{"compound": "CaAuIn2", "space_group": "Cmcm", "method": "optB86b-vdW", "enthalpy of formation [eV atom⁻¹]": -0.56}
{"compound": "BaLaCuTe3", "space_group": "P21/m", "method": "r2SCAN+rVV10 shifted to the HSE06 gap", "refractive index for 589 nm light polarised at an angle of 36° to the a-axis": 2.98, "n (E ∥ b, λ = 589 nm)": 3.16, "refractive index at 49° from [001] at a wavelength of 589 nm": 3.24}